Calculated properties

- CuBeS<sub>2</sub> (P-4m2, #115): DFT (LDA) E<sub>form</sub> -0.71 eV atom⁻¹
- ordered Cd<sub>0.25</sub>Zn<sub>0.75</sub>O (P-43m, #215): DFT-PBEsol ν<sub>VRH</sub> 0.396, polycrystalline longitudinal sound velocity 5.383 km/s, isotropic aggregate V<sub>S</sub> 2.231 km/s, Debye temperature from elastic constants 321.6 K
- ordered KMg<sub>0.5</sub>Zn<sub>0.5</sub>F<sub>3</sub> (Fm-3m, #225): DFT-PBE (remark: doubtful: it includes the strain energy of another functional's geometry) mixing enthalpy with respect to Pm-3m KZnF<sub>3</sub> and Pm-3m KMgF<sub>3</sub> 1.108 meV per atom
- ThB<sub>2</sub>C<sub>2</sub> (P4/mbm, #127): DFT-r2SCAN bulk resistivity at room temperature 18.7 μΩ·cm
- rocksaline WMgN<sub>2</sub>: DFT-r2SCAN density 10.13 g/cc, cohesive energy 5.89 eV atom⁻¹
- ZnLuSi (P-6m2, #187): r²SCAN+rVV10 net spin moment 0.00 μB per atom
- AlTlSe<sub>2</sub> (I4/mcm, #140): DFT-r2SCAN volume per atom 26.6 Å^3/atom
- carbon (Fd-3m, #227), under biaxial strain of +1.6% in the (001) plane, other dimensions fixed: WC calculated band gap E<sub>g</sub> 3.68 eV; vs experiment: unstrained C (diamond, Fd-3m): band gap = 5.4 eV (298 K)